When Ru(0001) on MoN(10−10) (δ-MoN structure) is calculated with r²SCAN+rVV10, the W$_{sep}$ is 3.66 J m⁻², the effective work of adhesion min(W$_{sep}$, 2γ_metal) is 3.66 J m⁻², the equilibrium wetting angle θ$_{eq}$ is 82.6 deg and the equilibrium interfacial distance d$_{0}$ is 1.68 Å.
We ran r²SCAN+rVV10 on a film of AlTaO$_{4}$ (010) [Pbcn] on Ga$_{2}$O$_{3}$ (0001) [R$\bar{3}$c] and found that its W$_{sep}$ is 1.77 J m⁻², its closest atomic contact across the interface is 1.88 Å and its interface dipole Δ is 0.0804 eV.
When Pbcn W2C(010) on F-43m BP(110) is calculated with r²SCAN+rVV10 (remark: this method failed a lab check: work of separation), the W$_{sep}$ is 3.79 J m⁻².
We ran r²SCAN+rVV10 on a film of TaB (111) [Cmcm] on Al (111) [Fm$\bar{3}$m] and found that its W$_{sep}$ is 3.24 J m⁻², its closest atomic contact across the interface is 2.19 Å and its contact potential difference V$_{CPD}$ is 0.273 eV.
When Ni (001)/ZnGa$_{2}$O$_{4}$ (001) is calculated with r²SCAN+rVV10 (remark: this method failed a lab check: a work of adhesion's change between two substrates), the W$_{sep}$ is 1.62 J m⁻², the effective work of adhesion min(W$_{sep}$, 2γ_metal) is 1.62 J m⁻² and the equilibrium wetting angle θ$_{eq}$ is 116 deg.
When a film of NiGe (001) [Pnma] on Zr$_{3}$GeO$_{8}$ (001) [I$\bar{4}$2m] is calculated with r²SCAN+rVV10 (remark: this method failed a lab check: work of separation), the W$_{sep}$ is 0.95 J m⁻².
When Cmc21 Ca3Ti2O7(100) on F-43m ZnSe(100) is calculated with r²SCAN+rVV10, the W$_{sep}$ is 1.07 J m⁻², the closest atomic contact across the interface is 1.92 Å and the interface dipole Δ is -2.15 eV.
We ran r²SCAN+rVV10 on a film of InI (010) [Cmcm] on 4H SiC (10$\bar{1}$0) and found that its W$_{sep}$ is 1.14 J m⁻², its closest atomic contact across the interface is 2.25 Å and its interface dipole Δ is -0.85 eV.
When a film of Te (10$\bar{1}$0) [P3$_{1}$21] on CaP (10$\bar{1}$0) [P$\bar{6}$2m] is calculated with r²SCAN+rVV10, the W$_{sep}$ is 0.93 J m⁻², the closest atomic contact across the interface is 2.60 Å and the interface dipole Δ is 1.31 eV.
We ran r²SCAN+rVV10 on a film of BaZnF$_{4}$ (010) [Cmc2$_{1}$] on PdS$_{2}$ (001) [Pbca] and found that its W$_{sep}$ is 0.31 J m⁻², its closest atomic contact across the interface is 2.85 Å and its interface dipole Δ is 0.14 eV.
We ran r²SCAN+rVV10 on a film of BaSrTi$_{2}$O$_{6}$ (100) [I4mm] [perovskite (110)] on BiFeO$_{3}$ (11$\bar{2}$0) [R3c] and found that its W$_{sep}$ is 2.63 J m⁻², its closest atomic contact across the interface is 1.91 Å and its interface dipole Δ is -0.50 eV.
When a film of HfZrO$_{4}$ (001) [P$\bar{1}$] [baddeleyite (001)] on CaSb$_{2}$O$_{6}$ (10$\bar{1}$2) [P$\bar{3}$1m] is calculated with r²SCAN+rVV10, the W$_{sep}$ is 1.75 J m⁻², the closest atomic contact across the interface is 1.91 Å and the interface dipole Δ is 0.383 eV.